Computed values

At the r²SCAN+rVV10 level, Bi$_2$MgSr$_2$ (Cmc2$_1$) (at 300 K) shows a median mean free path (MFP) of heat-conducting phonons of 27 nm, a median speed of heat-carrying phonons of 1.5 km s⁻¹ and a median lifetime of heat-carrying phonons of 15 ps.

At the r²SCAN level, BaN2 (I4/mmm) shows an EFG V$_{zz}$ (Ba) of -15.8 ×10²¹ V/m², a Ba quadrupolar asymmetry parameter η$_Q$ of 0.00, a Ba NQCC (absolute value) of 90.4 MHz, a highest nuclear quadrupole resonance frequency of barium of 45.2 MHz, an EFG V$_{zz}$ (N) of -0.92 ×10²¹ V/m² and a N quadrupolar asymmetry parameter η$_Q$ of 0.00.

According to r²SCAN, NbB$_2$ on a H-terminated diamond(001) substrate has an interfacial energy γ of 2.61 J m-2.

According to PBEsol, CuNiTa (P$\bar{6}$m2) has an average DOS within approximately ±0.2 eV of the Fermi level of 0.668 states/eV per atom, a ⟨v$_F$⟩ of 4.497 10⁵ m/s, a G$_{VRH}$ of 81.19 GPa, a VRH-averaged elastic modulus E of 216.6 GPa, a c$_{11}$ of 353.7 GPa and a c$_{12}$ of 184.2 GPa.